Formula	Space group	System	Theory	Remark	Result
orthorhombic C$_{3}$H$_{8}$ON$_{2}$	P2$_{1}$2$_{1}$2	-	r²SCAN+rVV10	-	energy above hull 93 meV/atom; cohesive energy 4.22 eV/atom; density 1.30 g/cm³
defect chalcopyrite CdAl$_{2}$Te$_{4}$	I-4	interstitial tellurium ($\mathrm{Te_{i}}$)	r²SCAN+rVV10 with HSE06 band edges	further charges may be stable	emission width at 300 K (electron capture at charge +1) 0.34 eV
trigonal boron monoselenide	P-3m1	keeping the BS lattice	r²SCAN+D3(BJ)	-	mean distance to the nearest neighbour 1.834 Å; mean distance from the Se site to its 3 nearest neighbours 2.001 Å
tetragonal CsHf$_{2}$N$_{3}$	I4/mmm	-	r2SCAN meta-GGA	-	volume 16 Å³/atom
vanadium aluminium carbide MAX phase	P6$_{3}$/mmc	-	r2SCAN meta-GGA	-	mean interband ε2 from 800 to 2500 nm 23
monoclinic Sr$_{2}$PuBr$_{6}$	C2/m	-	r²SCAN+rVV10	-	magnetic moment 0.7 μB/atom
tetragonal Sc$_{2}$Pd$_{9}$Pt	P4/mmm	-	r2SCAN meta-GGA	-	resistivity times mean free path along worst axis 27.4 ×10⁻¹⁶ Ω m²
PbS(100)/cubic GeTe(100), fit 2	-	-	r²SCAN+rVV10	-	work of separation 0.455 J/m²; shortest distance across 2.48 Å; interface dipole -0.571 eV
trigonal ZnZrCl$_{6}$	P-31c	-	r²SCAN+rVV10, without spin-orbit coupling, over all directions	-	electron effective mass 3.78 m_e
C2/c Nb2O5(111) on P21/m Zn3Mo2O9(10-2)	-	-	r²SCAN+rVV10	-	work of separation 0.687 J/m²; shortest distance across 1.97 Å; interface dipole -0.352 eV
InGaP$_{2}$(112) [zincblende (110)]/Cu$_{3}$TaS$_{4}$(110)	-	-	r²SCAN+rVV10	-	work of separation 0.950 J/m²; shortest distance across 2.18 Å; interface dipole 0.271 eV
LaMg$_{3}$(100)/monoclinic BiVO$_{4}$(010)	-	-	r²SCAN+rVV10	-	shortest distance across 1.94 Å; interface dipole -1.70 eV
a-O$_{71.43}$Ta$_{28.57}$	-	holes trapped by the film itself, mean value for the sites sampled	HSE06 hybrid DFT	this method failed its lab check; a learned potential made the glass	effective correlation energy U (charge +1) -0.87 eV
MnO$_{2}$(110)/ZnCN$_{2}$(110)	-	-	r²SCAN+rVV10	-	work of separation 1.33 J/m²; shortest distance across 1.92 Å; interface dipole 0.629 eV
MgCu$_{2}$(100)/cubic ZnS(110)	-	-	r²SCAN+rVV10	-	shortest distance across 2.29 Å; interface dipole -0.896 eV
tetragonal LaAu$_{3}$Si	I4mm	-	r2SCAN meta-GGA	-	unscreened plasma energy of free electrons 4.95 eV; least unscreened plasma energy over polarisations 4.82 eV; lowest plasmon 11.49 eV; plasmonic quality −ε1/ε2 at 633 nm 0.75; sunlight absorbed by an opaque piece 38 %; daylight through a 10 nm film 35 %
chalcopyrite cadmium silicon diarsenide	-	phosphorus incorporated on the silicon sublattice ($\mathrm{P_{Si}}$), at the chemical potential limit most favorable to the defect	r²SCAN with HSE06 band edges	further charges may be stable	formation energy with Fermi level at valence band top (charge +1) 0.28 eV; formation energy with Fermi level at valence band top (charge 0) 1.52 eV; formation energy with Fermi level at valence band top (charge -1) 2.64 eV; formation energy with Fermi level at valence band top (charge -2) 4.56 eV; formation energy with Fermi level at valence band top (charge -3) 6.48 eV
K3CeTh2Se6	C2/m	-	HSE06 hybrid DFT	-	calculated band gap 0.0 eV
triclinic AgMn(IO$_{3}$)$_{4}$	P-1	-	r²SCAN+rVV10	-	energy above hull 6 meV/atom; cohesive energy 3.19 eV/atom; density 5.54 g/cm³; formation energy with spin-orbit coupling -0.586 eV/atom
Ra3MgNb2O9	P-3m1	-	r2SCAN meta-GGA	-	hole mass (in the ab plane) 2.4 m_e; hole mass (along c) 2.7 m_e
monoclinic ZrV$_{2}$Te$_{6}$	C2/m	-	r²SCAN+rVV10	-	sizes of spin moments (with spin-orbit coupling, V) 1.76 μB; net spin moment (with spin-orbit coupling) 3.22 μB per formula unit
monoclinic Rb$_{2}$SmYTe$_{4}$	P2/m	-	r²SCAN+rVV10	-	nearest neighbours (Y–Te) 3.11 Å; nearest neighbours (Sm–Te) 3.14 Å; nearest neighbours (Rb–Te) 3.60 Å
a-Ge$_{26}$Te$_{31}$Se$_{43}$ (at.%)	-	-	r²SCAN+rVV10	a learned potential made the glass	density 4.66 g/cm³
Ti$_{2}$O(0001) on a Ca$_{2}$AsI(0001) substrate	-	-	r²SCAN+rVV10 with HSE06 band edges	this method failed a lab check: a barrier's change between two metals on one substrate	electron barrier 1.11 eV; hole barrier 0.994 eV
AgPdIO6	P-31c	-	r2SCAN meta-GGA	-	volume 13 Å³/atom
Hf2Zn3Si	Fmmm	-	r²SCAN+SOC	-	calculated band gap 0.0 eV
orthorhombic Mo$_{3}$B	Cmcm	-	r2SCAN meta-GGA	-	electrons per atom (filled shells, Mo 4d) 5.1; band centre from the Fermi level (filled shells, Mo 4d) -2.85 eV; electrons per atom (filled shells, B 2p) 2.5; band centre from the Fermi level (filled shells, B 2p) -3.83 eV
rhombohedral Ta$_{2}$B$_{2}$C	R-3m	single copper impurity atom	r2SCAN meta-GGA	-	heat of solution of Cu 1.72 eV; heat of solution of Cu at saturation 1.72 eV; change of volume by one atom of Cu 8.0 Å³; excess of the heat at saturation over that from the element 0.00 eV
orthorhombic Sc$_{3}$Zn$_{11}$	Immm	-	r2SCAN meta-GGA	-	mean Bader charge (Sc) 1.55 e; mean Bader charge (Zn) -0.42 e
monoclinic LaAu$_{9}$Zn$_{3}$	C2/m	-	r2SCAN meta-GGA	-	reflectance (450 nm) 55 %; reflectance (550 nm) 67 %; reflectance (633 nm) 71 %; reflectance (650 nm) 72 %
Cs2RbHfOF5	I4mm	-	r2SCAN meta-GGA	-	electron effective mass 0.48 m_e
rhombohedral Ca$_{3}$Y$_{3}$AgTe$_{8}$	R-3m	-	r²SCAN+rVV10 shifted to the HSE06 gap	-	calculated onset above band gap 0.95 eV; onset of direct absorption at 10 per μm 2.56 eV; direct absorption at 589 nm 1.8 per μm; efficiency of an ideal solar cell 0.5 μm thick by direct absorption 6.7 %